PBEsol+DMFT gives Zn₃PdRh₂ (P4/mmm) (under biaxial strain of +1% in the (100) plane, other dimensions fixed) a Sommerfeld coefficient γ of 5.958 mJ/(mol K²).
PBEsol+DMFT predicts that Pt₃PdLa₄Si₄ (P1) (C2 configuration) has a Sommerfeld coefficient γ of 20.28 mJ/(mol K²).
PBEsol+DMFT gives Mo₃Ti₄ (Cm) (-1% equibiaxial strain in (010)) a Sommerfeld coefficient γ of 23.261 mJ/(mol K²).
PBEsol+DMFT gives the (1 0 0) face of MnZr₅Sb₂ (I4/mcm) (t_film = 11.0 Å) a Sommerfeld coefficient γ of 25.128 mJ/(mol K²).
PBEsol+DMFT gives B19 IrMo a Sommerfeld coefficient γ of 3.450 mJ/(mol K²).
PBEsol+DMFT gives NbWGe2Si2 (P4mm) a Sommerfeld coefficient γ of 3.516 mJ/(mol K²).
PBEsol+DMFT gives Mn₂VSi (P4/mmm) a Sommerfeld coefficient γ of 13.904 mJ/(mol K²).
PBEsol+DMFT gives NiCo₃AgNb (R3m) (+0.75% equibiaxial strain in (0001)) a Sommerfeld coefficient γ of 43.506 mJ/(mol K²).
PBEsol+DMFT predicts that In₂Ni (Fm-3m) (+1% equibiaxial strain in (001)) has a Sommerfeld coefficient γ of 3.585 mJ/(mol K²).
PBEsol+DMFT predicts that Hf2NbAl (Cmcm) has a Sommerfeld coefficient γ of 7.144 mJ/(mol K²).
PBEsol+DMFT predicts that Al₃PdCo₂ (P-3m1) has a Sommerfeld coefficient γ of 22.350 mJ/(mol K²).
PBEsol+DMFT gives NiPt₃Te₈ (R-3m) a Sommerfeld coefficient γ of 11.59 mJ/(mol K²).
PBEsol+DMFT gives RuPrGe (P4/nmm) a Sommerfeld coefficient γ of 5.334 mJ/(mol K²).
PBEsol+DMFT predicts that InNi₂PdSb (P3m1) has a Sommerfeld coefficient γ of 8.025 mJ/(mol K²).
PBEsol+DMFT gives GaNiSc₂ (P4/mmm) a Sommerfeld coefficient γ of 6.816 mJ/(mol K²).
PBEsol+DMFT gives GaMn₂Ta (P4/mmm) (under biaxial strain of +3.6% in the (001) plane, other dimensions fixed) a Sommerfeld coefficient γ of 47.88 mJ/(mol K²).
PBEsol+DMFT predicts that In₂Rh₃Mg (P-3m1) has a Sommerfeld coefficient γ of 4.020 mJ/(mol K²).
PBEsol+DMFT predicts that HfTiNbMn3 (I4/mmm) has a Sommerfeld coefficient γ of 25.140 mJ/(mol K²).
PBEsol+DMFT predicts that Mn₆PdFe₂ (C2/m) (remark: not the ground state) has a Sommerfeld coefficient γ of 86.670 mJ/(mol K²).
PBEsol+DMFT gives Ir3Co4Ni (P4mm) a Sommerfeld coefficient γ of 72.408 mJ/(mol K²).
PBEsol+DMFT predicts that Ni₄Pt (I4/m) has a Sommerfeld coefficient γ of 72.70 mJ/(mol K²).
PBEsol+DMFT gives Nb₆TeSe (Pm-3) a Sommerfeld coefficient γ of 14.264 mJ/(mol K²).
PBEsol+DMFT gives A15 SnMo₃ a Sommerfeld coefficient γ of 6.508 mJ/(mol K²).
PBEsol+DMFT gives VC2 (P6/mmm) (on the lattice of VB2) a Sommerfeld coefficient γ of 6.633 mJ/(mol K²).